Computed values

Calculations on Hf2Au (I4/mmm, #139) (+2.4% biaxial strain in the (001) plane, other dimensions held) with r²SCAN yield a DOS near EF (about ±0.2 eV) of 0.347 states/eV per atom, a mean carrier speed at the Fermi energy of 4.961 10⁵ m/s, a free-carrier plasma energy averaged over all directions of 3.583 eV, a bare in-plane plasma frequency ωp,ab of 3.878 eV, an unscreened plasma frequency along c of 2.904 eV and a directionally averaged resistivity–mean free path product of 23.47 10⁻¹⁶ Ω m². Calculations on CdSe (cadmium(II) selenide) (P63/mmc, #194) with revPBE+D3(BJ) yield a DOS near EF (about ±0.2 eV) of 0.013 states/eV per atom. Calculations on Mg2Zn (Fm-3m, #225) with r²SCAN yield a DOS near EF (about ±0.2 eV) of 0.461 states/eV per atom, a mean carrier speed at the Fermi energy of 9.583 10⁵ m/s, a free-carrier plasma energy averaged over all directions of 7.479 eV and a directionally averaged resistivity–mean free path product of 9.280 10⁻¹⁶ Ω m². Calculations on Au2CuIn (P-6m2) with revPBE yield a DOS near EF (about ±0.2 eV) of 0.286 states/eV per atom.